Simulation summary

According to r²SCAN+U+rVV10, Cs4FeO3 in P-1 has a Cs a-axis RMS displacement at 298 K of 0.150 Å, a b-axis RMS displacement of Cs at 298 K of 0.145 Å, an rms vibrational amplitude of cesium in the c direction at 298 K of 0.153 Å, a Fe a-axis RMS displacement at 298 K of 0.118 Å, a b-axis RMS displacement of Fe at 298 K of 0.122 Å and an rms vibrational amplitude of iron in the c direction at 298 K of 0.117 Å. At the r²SCAN level, YPd2Ga in Pnma shows an Y a-axis RMS displacement at 298 K of 0.089 Å, a b-axis RMS displacement of Y at 298 K of 0.115 Å, an rms vibrational amplitude of yttrium in the c direction at 298 K of 0.085 Å, a Pd a-axis RMS displacement at 298 K of 0.097 Å, a b-axis RMS displacement of Pd at 298 K of 0.080 Å and an rms vibrational amplitude of palladium in the c direction at 298 K of 0.107 Å.